Calculated properties

Ta3MoGe2C2 (No. 156) was studied in DFT-PBEsol, where its volume of the unit cell equals 109.5 Å³ and its number of formula units Z equals 1. Hf3Nb2Ge3 (No. 193) was studied in DFT-r2SCAN, where its unit cell volume equals 289.8 Å³, its number of formula units Z equals 2 and its volume per atom equals 18.11 Å³. CoSbS (Pca21) was studied in DFT-r2SCAN, where its volume of the unit cell (Z = 4) equals 199.3 Å³. NbP2 (P6/mmm) was studied in SCAN, where its unit-cell volume (Z = 1) equals 44.09 Å³. Within DFT-r2SCAN, Sc2Fe3Ir (R-3m) (remark: doubtful) is found to have a volume of the conventional unit cell (hexagonal axes, Z = 3) of 274.8 Å³. Within DFT-r2SCAN, GeSn2Te2Se (No. 5) is found to have a volume of the unit cell (24 atoms) of 717.5 Å³. Within r²SCAN+U, RaCrP2O7 (P-1) is found to have a unit-cell volume of 303.6 Å³, a number of formula units Z of 2 and a volume per atom of 13.80 Å³. Within DFT-r2SCAN, MnAsO4 (P21/c) is found to have a conventional cell volume (24 atoms) of 287.8 Å³. Na2HF (No. 123) was studied in DFT-PBEsol, where its unit cell volume (4 atoms) equals 51.73 Å³. RbYHf2O6 (No. 123) was studied in MACE-MPA-0 (machine-learned potential), where its volume of the conventional unit cell equals 138.6 Å³ and its number of formula units Z equals 1. CsPbIBr2 (No. 123) was studied in DFT-PBE, where its volume of the unit cell (5 atoms) equals 231.1 Å³ and its volume per atom equals 46.22 Å³. Within PET-OMat-S (machine-learned potential), PtRh4Al5 (No. 83) is found to have a volume of the conventional unit cell (Z = 1) of 137.7 Å³ and a volume per atom of 13.77 Å³.